According to PBEsol, Fr₃FeF₆ (Fm3̄m) has a volume of the unit cell (Z = 4) of 875.9 Å³.